Computed values

With r2SCAN with HSE06 band edges, we obtain for a N-on-Si antisite (N(Si)) in γ-trisilicon tetranitride in Fd3̄m (site 8a at 0.12 0.12 0.12) (remark: further charges may be stable) a number of unpaired electrons in the +1 charge state of 0.00, a number of unpaired electrons in the 0 charge state of 1, a number of unpaired electrons in the -1 charge state of 0.00, a number of unpaired electrons in the -2 charge state of 1 and a number of unpaired electrons in the -3 charge state of 0.00.

Calculations on Co₂Ni₃Pd in R3̄m with r2SCAN + SOC yield a spin magnetization of 1.11 T.

With PBE0, we obtain for the vacancy–N complex (V(Ga)–N(O)) in beta-gallia (remark: N_O–v_Ga can rearrange into a lower defect; v_Ga can rearrange into a lower defect) a binding energy of the complex (N(O)⁰ + V(Ga)³⁻ ⇌ (N(O)-V(Ga))³⁻, isolated defects minus complex) of -0.16 eV.

With DFT-r2SCAN, we obtain for Zr₄RhCu in I422 a CIELAB lightness L* of 81, an a* coordinate in CIELAB color space of 2, a CIELAB b* of 4 and a C*ab of 4.

Calculations on Cs₃VO₂S₂ in Imm2 with PBEsol+U yield an average electron effective mass of 1.68 mₑ.

Calculations on substitutional Si on the Al site (Si(Al)) in YAB (yttrium aluminium borate) (in the growth that favours it most) with r2SCAN with HSE06 band edges yield a formation energy with the Fermi level at midgap of 0.64 eV.

Calculations on C₁₈H₁₈Cl₂F₄N₂Pd in P1̄ with r2SCAN+rVV10 yield a density-of-states mass of conduction electrons of 11 mₑ, an effective density of states in the conduction band at 300 K of 8.9e+20 per cm³, a spacing of the two lowest CBs of 0.56 eV, a mh* of 47 mₑ, a density-of-states mass md* for holes of 21 mₑ and an effective DOS Nv (T = 300 K) of 2.4e+21 per cm³.

With DFT-r2SCAN, we obtain for a (113) slab of tetragonal lanthanum iron oxyarsenide (half a layer of Fe₂As₂ termination above La, 2 O, La, Fe₂As₂ and La, from the bulk band edges) a surface electron affinity of 3.1 eV.

Calculations on Fe5Ge in P4/mmm with r2SCAN+rVV10 yield a DOS within ~0.2 eV of EF of 0.510 states/eV per atom, a spin polarisation of the electronic states near the Fermi level of -31.57 % and a maximum spin magnetic moment on a single atom of 2.876 μ_B.

With DFT-PBEsol, we obtain for MgLa₂SiO₆ in R3̄ a lowest zone-centre optic mode frequency (negative when imaginary) of 38.28 1/cm, an average electronic part of the relative permittivity of 4.704, a zero-frequency electronic refractive index (directional average) of 2.169 and a ne − no of -0.022.

With DFT-r2SCAN, we obtain for NdCdIn2 in P4/mmm a bulk modulus K of 61 GPa.

With DFT-r2SCAN, we obtain for indium sulphide in Fddd an electron mass parallel to the a-axis of 0.43 mₑ, an electron effective mass along b of 0.47 mₑ and an electron effective mass along c of 3.1 mₑ.

Calculations on a random solid solution of Ge₀.₈₆₇Pt₀.₁₃₃Te in R3m with r2SCAN+rVV10 yield an enthalpy of mixing of 38.1 meV atom⁻¹, an Ω (regular solution model) of 0.660 eV per shared site, a mass per unit volume of 7.05 g/cm3 and a relative volume deviation from Vegard's law of -3.0 %.

Calculations on Ag₃Au₄Ga in I4/mmm with DFT-r2SCAN yield a bulk modulus K of 123 GPa.

Calculations on La₂ScCu in P4mm with PET-OMat-S (machine-learned potential) (remark: without LO-TO splitting) yield a top zone-centre optical mode of 166 1/cm.

Calculations on MnBr3 in P-1 with r2SCAN+U+rVV10 yield a calculated smallest direct gap of 0.68 eV.

With DFT-r2SCAN, we obtain for Sr3ZrSi2O9 in P21/c a shear modulus μ of 55.1 GPa, a modulus of elasticity in tension of 141 GPa, a Poisson's ratio of 0.28, a mass per unit volume of 4.27 g/cm3, a K of 104 GPa and a universal anisotropic index of 0.10.

With r2SCAN and r2SCAN+rVV10, we obtain for SrZnSb in C2/m a highest infrared-active longitudinal optical mode frequency of 180 1/cm.

Calculations on ordered Ta₂W₀.₅Mo₀.₅ in P4/mmm with DFT-r2SCAN yield a ρλ figure of merit along the worst transport axis of 13.3 ×10⁻¹⁶ Ω m².

With DFT-r2SCAN, we obtain for ZrNiAl-type LaPdSn an electron-phonon coupling strength of 0.17, a Σλ_ν/λ for the three lowest phonon branches (ν = 1–3) of 23 %, a superconducting critical temperature Tc of 0.00 K, a superconducting critical temperature Tc (anisotropic calculation) of 0.00 K, a phonon-enhanced Sommerfeld coefficient of 2.0 mJ/(K² mol of formula units) and a spin-summed density of states at the Fermi energy of 0.24 per eV per atom.

With DFT-r2SCAN, we obtain for a neutral F vacancy (Vac(F)) in vanadium(III) oxyfluoride in P4₁2₁2 (24-atom cell, from the pure elements) a formation energy E_f of 6.0 eV.

With DFT-HSE06, we obtain for C₆H₁₂K₂MnN₈O₁₆ in P1̄ a calculated Eg of 2.4 eV.

Calculations on C₁₆H₂₀CuN₁₄ in P1̄ with r2SCAN+rVV10 yield a formation energy from the elements of 0.0 eV per atom.

Calculations on IrTeBr in P3m1 with PET-MAD-S 1.6+D3(BJ) (machine-learned potential) yield a lowest zone-centre optic mode frequency (negative when imaginary) of 117.7 1/cm, a mean phonon thermal conductivity κph at a temperature of 300 K of 13.89 W/mK, a κL perpendicular to c at 300 K of 20.26 W/mK, a κL,c(300 K) of 1.147 W/mK and an isotopically pure lattice thermal conductivity κ_pure at 300 K, averaged over x, y and z of 14.07 W/mK.